tetragonal Cu2 Ni1 Sn1 in P4/mmm by HISS -> unit cell volume (4 atoms) 54.21 Å³, volume per atom 13.55 Å³
NbPt3S8 in C2/m by rev-vdW-DF2 -> unit cell volume 458.6 Å³, number of formula units Z 2
LaAgO2 in R-3m by GGA-PBEsol -> unit cell volume (hexagonal axes) 226.9 Å³, number of atoms in the cell 12, volume per atom 18.91 Å³
orthorhombic Cd1 Pb2 S3 in Amm2 by SevenNet-0 (machine-learned potential) -> unit cell volume (Z = 4) 627.3 Å³
cubic In1 Ir1 Sc2 in Fm-3m by r²SCAN -> unit cell volume 305.0 Å³, number of formula units Z 4, volume per atom 19.06 Å³
hexagonal Cu6 In1 Sn1 in P-6m2 by r²SCAN -> unit cell volume 111.5 Å³, number of atoms in the cell 8
tetragonal Al2 Ga1 Ni2 Si1 in I-42d by r²SCAN -> unit cell volume 341.8 Å³, number of atoms in the cell 24, volume per atom 14.24 Å³
Pt2ZnGa in Fm-3m by r²SCAN+rVV10 -> unit cell volume 228.3 Å³, number of atoms in the cell 16
NbW2RuO8 in Cmmm by GGA-PBE -> unit cell volume (24 atoms) 272.6 Å³
NiRh2Sb3 in C2/m by r²SCAN+rVV10 -> unit cell volume (Z = 4) 440.6 Å³
tetragonal P2 Rb1 Ru2 in I4/mmm by r²SCAN -> unit cell volume 214.7 Å³, number of formula units Z 2
hexagonal Co5 Ni1 in P-62m by PET-OMat-S (machine-learned potential) -> unit cell volume (Z = 1) 64.67 Å³